DFT results

Q: What does r²SCAN give for AgNi3Y4 in Pmm2?
A: The resistivity times mean free path along worst axis is 34.2 ×10⁻¹⁶ Ω m².

Task: estimate the r²SCAN result for CuCo3Hf8 in C222.
Answer: resistivity times mean free path along worst axis 28.1 ×10⁻¹⁶ Ω m² and spin polarisation of current -16 %

Q: What does r²SCAN give for Pt4Ce3 in R-3?
A: The resistivity times mean free path along worst axis is 29.6 ×10⁻¹⁶ Ω m² and the spin polarisation of current is -36 %.

Task: estimate the r2SCAN+rVV10 result for Sn3BaSb2 in C2/m.
Answer: resistivity times mean free path along worst axis 78.9 ×10⁻¹⁶ Ω m²

Q: What does r²SCAN give for dicobalt nitride in Pnnm?
A: The resistivity times mean free path along worst axis is 117 ×10⁻¹⁶ Ω m².

Q: What does r²SCAN give for Zn6Ag5Mg in Immm?
A: The resistivity times mean free path along worst axis is 10.9 ×10⁻¹⁶ Ω m².

Task: estimate the r²SCAN result for Pt5TlP in P4/mmm.
Answer: resistivity times mean free path along worst axis 30.8 ×10⁻¹⁶ Ω m²

Task: estimate the r²SCAN result for ZnNiSi in Pnma.
Answer: resistivity times mean free path along worst axis 21.4 ×10⁻¹⁶ Ω m²

Task: estimate the r²SCAN result for InTaTiC in P-6m2.
Answer: resistivity times mean free path along worst axis 30.3 ×10⁻¹⁶ Ω m²

Q: What does r²SCAN give for Cu4Hf3Si4 in Immm?
A: The resistivity times mean free path along worst axis is 20.4 ×10⁻¹⁶ Ω m².

Q: What does r²SCAN give for RhPd3Si4 in Pm?
A: The resistivity times mean free path along worst axis is 30.2 ×10⁻¹⁶ Ω m².

Q: What does r2SCAN+rVV10 give for SnPdBa2 in R3m?
A: The resistivity times mean free path along worst axis is 73.1 ×10⁻¹⁶ Ω m² and the spin polarisation of current is 27 %.

Task: estimate the r²SCAN result for Co5Cr in Amm2.
Answer: resistivity times mean free path along worst axis 14.5 ×10⁻¹⁶ Ω m² and spin polarisation of current -6 %

Q: What does r²SCAN give for Pd8Sb2P in C2/m?
A: The resistivity times mean free path along worst axis is 30.0 ×10⁻¹⁶ Ω m².

Task: estimate the r²SCAN result for BiZn2Sr6 in Immm.
Answer: resistivity times mean free path along worst axis 60.0 ×10⁻¹⁶ Ω m² and spin polarisation of current 5 %

Q: What does r²SCAN give for SnNi2Ca2 in Immm?
A: The resistivity times mean free path along worst axis is 34.5 ×10⁻¹⁶ Ω m².

Task: estimate the r²SCAN result for VAc2N3 in C2/c.
Answer: resistivity times mean free path along worst axis 70.0 ×10⁻¹⁶ Ω m² and spin polarisation of current -2 %

Task: estimate the r²SCAN result for Zn8Ag4Ge in Pmm2.
Answer: resistivity times mean free path along worst axis 16.6 ×10⁻¹⁶ Ω m²

Task: estimate the r²SCAN result for Ti2PtAu in P4/mmm.
Answer: resistivity times mean free path along worst axis 10.1 ×10⁻¹⁶ Ω m²

Task: estimate the r²SCAN result for Ni3Mg5 in C2/c.
Answer: resistivity times mean free path along worst axis 18.3 ×10⁻¹⁶ Ω m²

Q: What does r²SCAN give for Ir4LaBaGe4 in P4/mmm?
A: The resistivity times mean free path along worst axis is 26.5 ×10⁻¹⁶ Ω m².

Task: estimate the r²SCAN result for Ga2Pd2Ir in Cmmm.
Answer: resistivity times mean free path along worst axis 24.1 ×10⁻¹⁶ Ω m²

Q: What does r2SCAN+rVV10 give for Sr2CaSnN in P4/mmm?
A: The resistivity times mean free path along worst axis is 44.5 ×10⁻¹⁶ Ω m².

Q: What does r2SCAN+rVV10 give for PtLa6Te5 in C2/m?
A: The resistivity times mean free path along worst axis is 72.8 ×10⁻¹⁶ Ω m².

Task: estimate the r²SCAN result for GaTiMg2 in P4/mmm.
Answer: resistivity times mean free path along worst axis 75.0 ×10⁻¹⁶ Ω m²

Task: estimate the r²SCAN result for Zn4Cu7Ir in P-1.
Answer: resistivity times mean free path along worst axis 19.4 ×10⁻¹⁶ Ω m²

Q: What does r²SCAN give for ZrNi2Sr2S5 in C2/m?
A: The resistivity times mean free path along worst axis is 665 ×10⁻¹⁶ Ω m².

Task: estimate the r²SCAN result for HfNb2B6 in P6/mmm.
Answer: resistivity times mean free path along worst axis 8.92 ×10⁻¹⁶ Ω m²

Q: What does r²SCAN give for Ru2Ba3O9 in R-3c?
A: The resistivity times mean free path along worst axis is 149 ×10⁻¹⁶ Ω m² and the spin polarisation of current is 100 %.

Q: What does r²SCAN give for PtPdZr4 in Cmmm?
A: The resistivity times mean free path along worst axis is 17.8 ×10⁻¹⁶ Ω m².

Q: What does r²SCAN give for AlFe2Si in P4/mmm?
A: The resistivity times mean free path along worst axis is 8.62 ×10⁻¹⁶ Ω m² and the spin polarisation of current is -14 %.

Task: estimate the r²SCAN result for CuPd2Hf in Pmmn.
Answer: resistivity times mean free path along worst axis 18.2 ×10⁻¹⁶ Ω m²